Simulation summary

MnFeCoNi in R3m by DFT (PBEsol) (remark: another spin order may be lower) -> net magnetic moment 3.33 μB/formula unit
Pd3Ni7 in C2/m by DFT (PBEsol) -> net magnetic moment 5.71 μB/formula unit
TaFeGa in No. 74 by DFT (r2SCAN) -> net magnetic moment 2.28 μB/formula unit
Ba₈SrAg₆ in No. 148 by DFT (r2SCAN) (remark: the magnetic order is undecided) -> net magnetic moment 0.97 μB/formula unit
hexagonal lanthanum(III) bromide in No. 176 by DFT (r2SCAN) -> net magnetic moment 0.00 μB/formula unit
Tl4In8SnSi2Te19 in C2 by r²SCAN+rVV10 -> net magnetic moment 0.00 μB/formula unit
MoMnPd₄ in No. 123 by DFT (r2SCAN) -> net magnetic moment 0.00 μB/formula unit
In₃Na₂TiO₆ in No. 12 by EV93 (remark: another spin order may be lower) -> net magnetic moment 1.00 μB/formula unit
SrLaSe₂ in No. 123 by r²SCAN+rVV10 -> net magnetic moment 0.00 μB/formula unit
Y₃WO₇ in No. 63 by r²SCAN+U (remark: the magnetic order is undecided) -> net magnetic moment 1.00 μB/formula unit
Mn5BeTe6 in Cm by DFT-LDA (remark: not the ground state) -> net magnetic moment 24.61 μB/formula unit
LiTa₄Se₈ in No. 12 by r²SCAN+rVV10 -> net magnetic moment 0.00 μB/formula unit
SrNi₄Sn₂ in No. 140 by DFT (r2SCAN) -> net magnetic moment 0.00 μB/formula unit
YSCl in Pmmn by r²SCAN+rVV10 -> net magnetic moment 0.00 μB/formula unit
In₂SnS in No. 122 by r²SCAN+rVV10 -> net magnetic moment 0.00 μB/formula unit
Mo₅O₁₂ in No. 167 by r²SCAN+U -> net magnetic moment 0.00 μB/formula unit